Crystal & Space group & Theory & Result \\
\hline
orthorhombic MgPdPtCu & Pmmm & r²SCAN & plasma frequency 6.45 eV; RMS Fermi velocity 8.12 ×10⁵ m/s; ρ_0 × λ 10.3 ×10⁻¹⁶ Ω m²; lowest plasma frequency ω_p 6.12 eV; maximum plasma frequency 6.79 eV; ρ_0λ along the best axis 9.76 ×10⁻¹⁶ Ω m² \\
tetragonal Y5ZrZn4 & P4/mmm & r²SCAN & plasma frequency 2.63 eV; RMS Fermi velocity 2.59 ×10⁵ m/s; ρ_0 × λ 20.3 ×10⁻¹⁶ Ω m²; lowest plasma frequency ω_p 1.97 eV; maximum plasma frequency 2.90 eV; ρ_0λ along the best axis 17.5 ×10⁻¹⁶ Ω m² \\
monoclinic Pt2AuBi8 & C2/m & r²SCAN+rVV10 & plasma frequency 4.58 eV; RMS Fermi velocity 7.01 ×10⁵ m/s; ρ_0 × λ 17.9 ×10⁻¹⁶ Ω m²; lowest plasma frequency ω_p 4.19 eV; maximum plasma frequency 4.79 eV; ρ_0λ along the best axis 16.6 ×10⁻¹⁶ Ω m² \\
tetragonal BaCa2RhIn & P4/mmm & r²SCAN & plasma frequency 3.01 eV; RMS Fermi velocity 4.89 ×10⁵ m/s; ρ_0 × λ 28.3 ×10⁻¹⁶ Ω m²; lowest plasma frequency ω_p 2.61 eV; maximum plasma frequency 3.68 eV; ρ_0λ along the best axis 19.1 ×10⁻¹⁶ Ω m² \\
hexagonal YAgZn4 & P6/mmm & r²SCAN & plasma frequency 5.87 eV; RMS Fermi velocity 7.43 ×10⁵ m/s; ρ_0 × λ 11.1 ×10⁻¹⁶ Ω m²; lowest plasma frequency ω_p 5.50 eV; maximum plasma frequency 6.05 eV; ρ_0λ along the best axis 10.7 ×10⁻¹⁶ Ω m² \\
tetragonal Mg3In6Ga2 & I4/mmm & r²SCAN & plasma frequency 5.77 eV; RMS Fermi velocity 10.0 ×10⁵ m/s; ρ_0 × λ 15.5 ×10⁻¹⁶ Ω m²; lowest plasma frequency ω_p 3.86 eV; maximum plasma frequency 6.52 eV; ρ_0λ along the best axis 12.4 ×10⁻¹⁶ Ω m² \\
tetragonal SrIr2Si2 & P4/nmm & r²SCAN & plasma frequency 4.12 eV; RMS Fermi velocity 5.32 ×10⁵ m/s; ρ_0 × λ 16.3 ×10⁻¹⁶ Ω m²; lowest plasma frequency ω_p 2.05 eV; maximum plasma frequency 4.83 eV; ρ_0λ along the best axis 12.0 ×10⁻¹⁶ Ω m² \\
monoclinic Tl2Cr2VSe6 & C2/m & r²SCAN & plasma frequency 1.56 eV; RMS Fermi velocity 2.83 ×10⁵ m/s; ρ_0 × λ 62.7 ×10⁻¹⁶ Ω m²; lowest plasma frequency ω_p 1.26 eV; maximum plasma frequency 1.74 eV; ρ_0λ along the best axis 51.0 ×10⁻¹⁶ Ω m² \\
monoclinic Ba5Nb5O14 & P2/m & r²SCAN & plasma frequency 3.19 eV; RMS Fermi velocity 4.57 ×10⁵ m/s; ρ_0 × λ 23.9 ×10⁻¹⁶ Ω m²; lowest plasma frequency ω_p 1.52 eV; maximum plasma frequency 4.59 eV; ρ_0λ along the best axis 12.7 ×10⁻¹⁶ Ω m² \\
tetragonal Pd9Ag2Sb & P4/mmm & r²SCAN & plasma frequency 3.12 eV; RMS Fermi velocity 3.04 ×10⁵ m/s; ρ_0 × λ 19.1 ×10⁻¹⁶ Ω m²; lowest plasma frequency ω_p 2.98 eV; maximum plasma frequency 3.19 eV; ρ_0λ along the best axis 18.3 ×10⁻¹⁶ Ω m² \\
orthorhombic La2CoRh & Amm2 & r²SCAN & plasma frequency 2.11 eV; RMS Fermi velocity 2.60 ×10⁵ m/s; ρ_0 × λ 32.5 ×10⁻¹⁶ Ω m²; lowest plasma frequency ω_p 1.77 eV; maximum plasma frequency 2.38 eV; ρ_0λ along the best axis 28.0 ×10⁻¹⁶ Ω m² \\
Hf2MnAg & P4/mmm & r²SCAN & plasma frequency 3.88 eV; RMS Fermi velocity 4.09 ×10⁵ m/s; ρ_0 × λ 14.9 ×10⁻¹⁶ Ω m²; lowest plasma frequency ω_p 3.81 eV; maximum plasma frequency 3.91 eV; ρ_0λ along the best axis 14.8 ×10⁻¹⁶ Ω m² \\
Cr2Co3Zn & P4/mmm & r²SCAN & plasma frequency 3.44 eV; RMS Fermi velocity 2.95 ×10⁵ m/s; ρ_0 × λ 13.4 ×10⁻¹⁶ Ω m²; lowest plasma frequency ω_p 2.06 eV; maximum plasma frequency 3.95 eV; ρ_0λ along the best axis 10.3 ×10⁻¹⁶ Ω m² \\
orthorhombic Sr3InGaSi2 & Imm2 & r²SCAN & plasma frequency 2.43 eV; RMS Fermi velocity 4.97 ×10⁵ m/s; ρ_0 × λ 42.5 ×10⁻¹⁶ Ω m²; lowest plasma frequency ω_p 0.96 eV; maximum plasma frequency 3.13 eV; ρ_0λ along the best axis 24.1 ×10⁻¹⁶ Ω m² \\
cubic LaPd4Au & F-43m & r²SCAN & plasma frequency 4.41 eV; RMS Fermi velocity 5.02 ×10⁵ m/s; ρ_0 × λ 12.8 ×10⁻¹⁶ Ω m² \\
Co2SnAs & P21/c & r²SCAN & plasma frequency 0.52 eV; RMS Fermi velocity 1.57 ×10⁵ m/s; ρ_0 × λ 346 ×10⁻¹⁶ Ω m²; lowest plasma frequency ω_p 0.31 eV; maximum plasma frequency 0.74 eV; ρ_0λ along the best axis 197 ×10⁻¹⁶ Ω m² \\
monoclinic Cr3Te4 & - & r²SCAN+rVV10 & plasma frequency 2.09 eV; RMS Fermi velocity 3.57 ×10⁵ m/s; ρ_0 × λ 45.5 ×10⁻¹⁶ Ω m²; lowest plasma frequency ω_p 1.76 eV; maximum plasma frequency 2.31 eV; ρ_0λ along the best axis 39.9 ×10⁻¹⁶ Ω m² \\
monoclinic Zr8ZnSn2 & C2/m & r²SCAN & plasma frequency 2.58 eV; RMS Fermi velocity 2.20 ×10⁵ m/s; ρ_0 × λ 17.7 ×10⁻¹⁶ Ω m²; lowest plasma frequency ω_p 2.25 eV; maximum plasma frequency 2.87 eV; ρ_0λ along the best axis 14.8 ×10⁻¹⁶ Ω m² \\
HfAgZn14 & Amm2 & r²SCAN & plasma frequency 4.82 eV; RMS Fermi velocity 7.59 ×10⁵ m/s; ρ_0 × λ 17.7 ×10⁻¹⁶ Ω m²; lowest plasma frequency ω_p 4.44 eV; maximum plasma frequency 5.23 eV; ρ_0λ along the best axis 16.5 ×10⁻¹⁶ Ω m² \\
rock-salt InP & Fm-3m & r²SCAN & plasma frequency 6.28 eV; RMS Fermi velocity 7.47 ×10⁵ m/s; ρ_0 × λ 10.4 ×10⁻¹⁶ Ω m² \\
monoclinic Sc3Pd2Ge4 & C2/m & r²SCAN & plasma frequency 3.09 eV; RMS Fermi velocity 4.48 ×10⁵ m/s; ρ_0 × λ 24.1 ×10⁻¹⁶ Ω m²; lowest plasma frequency ω_p 1.97 eV; maximum plasma frequency 3.66 eV; ρ_0λ along the best axis 17.6 ×10⁻¹⁶ Ω m² \\
hexagonal Mo4GaSnC2 & P-6m2 & r²SCAN & plasma frequency 4.79 eV; RMS Fermi velocity 4.64 ×10⁵ m/s; ρ_0 × λ 10.2 ×10⁻¹⁶ Ω m²; lowest plasma frequency ω_p 3.43 eV; maximum plasma frequency 5.35 eV; ρ_0λ along the best axis 8.20 ×10⁻¹⁶ Ω m² \\
cubic Sr2AlRhO6 & Fm-3m & r²SCAN & plasma frequency 2.08 eV; RMS Fermi velocity 2.61 ×10⁵ m/s; ρ_0 × λ 30.1 ×10⁻¹⁶ Ω m² \\
monoclinic CaRh3Sb2 & C2/m & r²SCAN & plasma frequency 2.34 eV; RMS Fermi velocity 3.07 ×10⁵ m/s; ρ_0 × λ 29.0 ×10⁻¹⁶ Ω m²; lowest plasma frequency ω_p 1.29 eV; maximum plasma frequency 3.13 eV; ρ_0λ along the best axis 16.4 ×10⁻¹⁶ Ω m² \\